{"compound": "Au1 Pb1 Rb1 S2", "space_group": "Cmme, #67", "method": "r²SCAN+rVV10 shifted to the HSE06 gap", "refractive index n along [100] at λ = 589 nm": 2.88, "real part of the refractive index for E ∥ b at 589 nm": 2.76, "refractive index n in the crystallographic c direction at λ = 589 nm": 2.72}
{"compound": "stannite Ag2ZnSnS4(001)/hexagonal CuScO2(11-20) stack", "method": "r²SCAN+rVV10 with HSE06 band edges", "VBO (Ag2ZnSnS4 − CuScO2) [eV]": -0.295, "CBO (Ag2ZnSnS4 − CuScO2) [eV]": -2.62}
{"compound": "Ta3 V1 W6", "space_group": "P2_1/m, #11", "method": "r²SCAN", "formation energy per atom [eV/atom]": -0.08}
{"compound": "Al2 Cl8 Eu1", "space_group": "P2/c, #13", "method": "r²SCAN+rVV10", "rigidity modulus [GPa]": 6.4, "E [GPa]": 17.0, "Poisson's ratio σ": 0.32, "ρ_calc [g/cm^3]": 2.75, "B [GPa]": 13.6, "universal elastic anisotropy (AU)": 2.9}
{"compound": "LaGdOs2P2O2", "space_group": "P4mm", "system": "189Os Mössbauer spectrum", "method": "r²SCAN", "Os IS (vs. 189Ir source) [mm/s]": 0.50}
{"compound": "monoclinic XeF4(100)/hexagonal MoSe2(0001) stack", "method": "r²SCAN+rVV10 with HSE06 band edges", "VBO (XeF4 − MoSe2) [eV]": -4.12, "CBO (XeF4 − MoSe2) [eV]": -0.874}
{"compound": "Ba1 Bi1 Sn2", "space_group": "Cmcm, #63", "method": "r²SCAN+rVV10", "Ba 5d projected DOS at the Fermi level (states/eV per Ba atom)": 0.17, "Sn 5s projected DOS at the Fermi level (states/eV per Sn atom)": 0.048, "Sn 5p projected DOS at the Fermi level (states/eV per Sn atom)": 0.31, "Bi 6s projected DOS at the Fermi level (states/eV per Bi atom)": 0.032, "Bi 6p projected DOS at the Fermi level (states/eV per Bi atom)": 0.32}
{"compound": "Au1 K4 O4", "space_group": "I4/m, #87", "method": "r²SCAN", "mean net atomic charge of K from Bader analysis [e]": 0.82, "mean net atomic charge of Au from Bader analysis [e]": 1.09, "mean net atomic charge of O from Bader analysis [e]": -1.09}
{"compound": "Ac1 S4 Y2", "space_group": "Cmcm, #63", "method": "r²SCAN", "hyperbolic window width [eV]": 0.41, "average imaginary part of the interband relative permittivity (800–2500 nm)": 7.2}
{"compound": "In3 Mg2 Y1", "space_group": "P4/mmm, #123", "method": "r²SCAN", "formation energy per atom [eV/atom]": -0.36}
{"compound": "Ge1 Hf1 O6 Sr2", "space_group": "P4/mmm, #123", "system": "(1 0 0) facet, top layer HfGeO4, then Sr2O2, from the bulk band edges", "method": "HSE", "surface electron affinity (EA) [eV]": 3.09}
{"compound": "C2 Hf3 N1", "space_group": "Immm, #71", "method": "PBEsol+SOC", "rms Fermi velocity √⟨v_F²⟩ [×10⁶ m/s]": 0.89, "logarithmic moment ωln of the Eliashberg function [meV]": 36, "α²F(ω)/ω-weighted RMS phonon energy [meV]": 51, "λ⟨(ħω)²⟩ [meV²]": 900, "phonon energy ħω where cumulative λ(ω) reaches λ/2 [meV]": 56, "high-energy cut-off of the phonon spectrum [meV]": 85}
{"compound": "PdPt2Ag", "space_group": "R-3m", "method": "r²SCAN", "remark": "metallic, and in good metals electrons carry most of the heat", "B/G": 3.20, "longitudinal sound velocity [km/s]": 4.21, "S-wave velocity VS [km/s]": 1.98, "average speed of sound [km/s]": 2.23, "T_Debye [K]": 266, "minimum lattice thermal conductivity [W/(m·K)]": 0.73}
{"compound": "C3 Mg2", "space_group": "Pnnm, #58", "system": "free carriers (electrons)", "method": "r²SCAN+SOC", "maximum PF/τ at 300 K [×10¹⁰ W/(m K² s)]": 7.4, "maximum PF/τ at 600 K [×10¹⁰ W/(m K² s)]": 21, "maximum PF/τ at 900 K [×10¹⁰ W/(m K² s)]": 38}
{"compound": "Cs1 Na1 O4 Os1", "space_group": "I-4, #82", "method": "GGA-PBEsol", "lowest optical phonon frequency at Γ (imaginary shown as negative) [cm-1]": 69.63}
{"compound": "Ba1 O6 Ta2", "space_group": "P-31m, #162", "system": "V_O", "method": "DD-RSH-CAM", "remark": "further charges may be stable", "(2+/0) defect level above the top of the valence band [eV]": 5.02, "(2+/0) defect level below the bottom of the conduction band [eV]": 2.61, "(0/-) defect level above the top of the valence band [eV]": 6.18, "(0/-) defect level below the bottom of the conduction band [eV]": 1.45, "(-/2-) defect level above the top of the valence band [eV]": 6.70, "(-/2-) defect level below the bottom of the conduction band [eV]": 0.93}